AlB2-type zirconium diboride | PBEsol | resistivity times mean free path, ρλ (along c): 24.88 10⁻¹⁶ Ω m²
NbFeH<sub>3</sub> in Cmcm | r2SCAN | largest atomic moment: 1.58 μB | magnetisation: 0.00 T | size of the spin polarisation at Fermi level: 0.0 % | lead of parallel spins over the best other order: -102 meV per magnetic atom
SrPd<sub>2</sub>Si<sub>2</sub> in P4/nmm | r2SCAN, for the best-conducting or the mean polarisation (remark: above a zero of ε1 at 3.20 eV that is too damped to count) | energy of the lowest plasmon for the best-conducting or the mean polarisation: 14.92 eV
Ba<sub>2</sub>(NO<sub>3</sub>)(OH)<sub>3</sub> in P-62m | G0W0 from r2SCAN (with r2SCAN's spin-orbit coupling added) | theoretical least direct gap by G0W0 with spin-orbit coupling: 6.49 eV | theoretical excess of the least direct gap over the band gap by G0W0 with spin-orbit coupling: 0.00 eV
AuAg<sub>2</sub>In in P-6m2 | PBEsol | bulk modulus: 104 GPa
Li<sub>3</sub>Sn in Fm-3m | r2SCAN | net moment: 0.00 μB per atom
kagome potassium vanadium antimonide, treated as non-magnetic | r2SCAN | volume: 26.4 Å³ per atom
lead fluorosilicate in R3 | PBE | density: 4.57 g/cm³ | cohesive energy: 4.67 eV/atom